- Li2B3O4F3 in P212121, at 300 K: DFT (r2SCAN) phonon frequency at which cumulative κ_lat reaches 50% of the total 51 cm⁻¹, phonon frequency at which cumulative κ_lat reaches 90% of the total 610 cm⁻¹
- TlTbSe2 in R-3m, at 300 K: r²SCAN+rVV10 phonon frequency at which cumulative κ_lat reaches 50% of the total 37 cm⁻¹, phonon frequency at which cumulative κ_lat reaches 90% of the total 143 cm⁻¹
- α-SeSn in Pnma, calculated at 300 K: r²SCAN+rVV10 phonon frequency at which cumulative κ_lat reaches 50% of the total 39 cm⁻¹, phonon frequency at which cumulative κ_lat reaches 90% of the total 132 cm⁻¹
- langasite-type Ba₃Ga₂Ge₄O₁₄, calculated at 600 K: DFT (r2SCAN) phonon frequency at which cumulative κ_lat reaches 50% of the total 50 cm⁻¹, phonon frequency at which cumulative κ_lat reaches 90% of the total 137 cm⁻¹
- ordered Hf₀.₅Zr₀.₅O₂ in I4₁/a, calculated at 300 K: DFT (r2SCAN) phonon frequency at which cumulative κ_lat reaches 50% of the total 188 cm⁻¹, phonon frequency at which cumulative κ_lat reaches 90% of the total 505 cm⁻¹
- GaInMnS₄ in R3m, calculated at 600 K: r²SCAN+rVV10 phonon frequency at which cumulative κ_lat reaches 50% of the total 51 cm⁻¹, phonon frequency at which cumulative κ_lat reaches 90% of the total 111 cm⁻¹
- CoO₁₄S₂Te₂Y₂ in P-1, calculated at 300 K: r²SCAN+U phonon frequency at which cumulative κ_lat reaches 50% of the total 49 cm⁻¹
- Ca₃NSb in Pm-3m, calculated at 300 K: DFT (r2SCAN) phonon frequency at which cumulative κ_lat reaches 50% of the total 82 cm⁻¹, phonon frequency at which cumulative κ_lat reaches 90% of the total 244 cm⁻¹
- CaFeO₆Sn₂ in P4₂/nmc, calculated at 600 K: r²SCAN+U phonon frequency at which cumulative κ_lat reaches 50% of the total 61 cm⁻¹, phonon frequency at which cumulative κ_lat reaches 90% of the total 389 cm⁻¹
- F₂HMn₂O₃P in Pnma, calculated at 300 K: r²SCAN+U phonon frequency at which cumulative κ_lat reaches 50% of the total 56 cm⁻¹, phonon frequency at which cumulative κ_lat reaches 90% of the total 163 cm⁻¹
- D022 Pd₃Ta in I4/mmm, calculated at 600 K: DFT (r2SCAN) phonon frequency at which cumulative κ_lat reaches 50% of the total 93 cm⁻¹, phonon frequency at which cumulative κ_lat reaches 90% of the total 162 cm⁻¹
- Al₂Ba₃S₆ in C2/c, calculated at 600 K: r²SCAN+rVV10 phonon frequency at which cumulative κ_lat reaches 50% of the total 32 cm⁻¹, phonon frequency at which cumulative κ_lat reaches 90% of the total 110 cm⁻¹
- Cr₄InMgSe₈ in F-43m, calculated at 600 K: DFT (r2SCAN) phonon frequency at which cumulative κ_lat reaches 50% of the total 43 cm⁻¹, phonon frequency at which cumulative κ_lat reaches 90% of the total 96 cm⁻¹
- rhombohedral Bi₂Te₃ in R-3m, calculated at 300 K: r²SCAN+rVV10 phonon frequency at which cumulative κ_lat reaches 50% of the total 27 cm⁻¹, phonon frequency at which cumulative κ_lat reaches 90% of the total 89 cm⁻¹
- O₆PdTeZn in P-31c, calculated at 300 K: DFT (r2SCAN) phonon frequency at which cumulative κ_lat reaches 50% of the total 72 cm⁻¹, phonon frequency at which cumulative κ_lat reaches 90% of the total 202 cm⁻¹
- α-Zr2O(PO4)2 in C2/m, at 300 K: DFT (r2SCAN) phonon frequency at which cumulative κ_lat reaches 50% of the total 68 cm⁻¹, phonon frequency at which cumulative κ_lat reaches 90% of the total 160 cm⁻¹
- Ba₂S₃Sr in P-3m1, calculated at 600 K: r²SCAN+rVV10 phonon frequency at which cumulative κ_lat reaches 50% of the total 42 cm⁻¹, phonon frequency at which cumulative κ_lat reaches 90% of the total 105 cm⁻¹
- O₇P₂V in P2₁, calculated at 600 K: r²SCAN+U phonon frequency at which cumulative κ_lat reaches 50% of the total 83 cm⁻¹, phonon frequency at which cumulative κ_lat reaches 90% of the total 373 cm⁻¹
- AlS₃Y in Pnma, calculated at 300 K: DFT (r2SCAN) phonon frequency at which cumulative κ_lat reaches 50% of the total 58 cm⁻¹, phonon frequency at which cumulative κ_lat reaches 90% of the total 255 cm⁻¹
- Gd₂OS₂ in P2₁/c, calculated at 300 K: DFT (r2SCAN) phonon frequency at which cumulative κ_lat reaches 50% of the total 43 cm⁻¹, phonon frequency at which cumulative κ_lat reaches 90% of the total 127 cm⁻¹
- Na2Si2O5 in P21/c, at 600 K: DFT (r2SCAN) phonon frequency at which cumulative κ_lat reaches 50% of the total 73 cm⁻¹, phonon frequency at which cumulative κ_lat reaches 90% of the total 614 cm⁻¹
- HoO₂Rb in R-3m, calculated at 600 K: DFT (r2SCAN) phonon frequency at which cumulative κ_lat reaches 50% of the total 83 cm⁻¹, phonon frequency at which cumulative κ_lat reaches 90% of the total 165 cm⁻¹
- O₄PSm in P6₄22, calculated at 300 K: DFT (r2SCAN) phonon frequency at which cumulative κ_lat reaches 50% of the total 57 cm⁻¹, phonon frequency at which cumulative κ_lat reaches 90% of the total 172 cm⁻¹
- spinel MgRh2O4 in Fd-3m, at 300 K: DFT (r2SCAN) phonon frequency at which cumulative κ_lat reaches 50% of the total 79 cm⁻¹, phonon frequency at which cumulative κ_lat reaches 90% of the total 183 cm⁻¹
- CeClO₄V in C2/m, calculated at 600 K: DFT (r2SCAN) phonon frequency at which cumulative κ_lat reaches 50% of the total 54 cm⁻¹, phonon frequency at which cumulative κ_lat reaches 90% of the total 434 cm⁻¹
- FRhS in P3m1, calculated at 600 K: r²SCAN+rVV10 phonon frequency at which cumulative κ_lat reaches 50% of the total 95 cm⁻¹, phonon frequency at which cumulative κ_lat reaches 90% of the total 165 cm⁻¹
- Cs3P6N11 in P4132, at 300 K: DFT (r2SCAN) phonon frequency at which cumulative κ_lat reaches 50% of the total 55 cm⁻¹, phonon frequency at which cumulative κ_lat reaches 90% of the total 435 cm⁻¹
- MoO₆Rb₂Se in Pnma, calculated at 300 K: DFT (r2SCAN) phonon frequency at which cumulative κ_lat reaches 90% of the total 749 cm⁻¹
- hexagonal perovskite Ba₅O₁₅Ta₄, calculated at 300 K: DFT (r2SCAN) phonon frequency at which cumulative κ_lat reaches 50% of the total 59 cm⁻¹, phonon frequency at which cumulative κ_lat reaches 90% of the total 314 cm⁻¹
- AcAl₃O₇Sr in Cmm2, calculated at 300 K: DFT (r2SCAN) phonon frequency at which cumulative κ_lat reaches 50% of the total 51 cm⁻¹, phonon frequency at which cumulative κ_lat reaches 90% of the total 297 cm⁻¹
- InLa₃NiS₇ in P6₃, calculated at 300 K: DFT (r2SCAN) phonon frequency at which cumulative κ_lat reaches 50% of the total 31 cm⁻¹, phonon frequency at which cumulative κ_lat reaches 90% of the total 77 cm⁻¹
- Sr3P14 in P21/c, at 600 K: DFT (r2SCAN) phonon frequency at which cumulative κ_lat reaches 50% of the total 34 cm⁻¹, phonon frequency at which cumulative κ_lat reaches 90% of the total 99 cm⁻¹